1. ZrSe3 (space group P21/m), uniaxial strain ∥ [010]: +1%: rVV10 computed min. direct gap 0.551 eV
2. Bi2PbTe2Se2 (space group P2/m), uniaxial strain ∥ [100]: -1.5%: r²SCAN+rVV10 computed min. direct gap 0.556 eV